tetragonal Ga1 O4 V1 (I4̄) by PET-OMat-S (machine-learned potential) (remark: without LO-TO splitting) → highest zone-center phonon 938 cm⁻¹
hexagonal C1 Ga1 Nb1 Zr1 (P6̄m2) by PET-MAD-S 1.6 (machine-learned potential) (remark: without LO-TO splitting) → highest zone-center phonon 601 cm⁻¹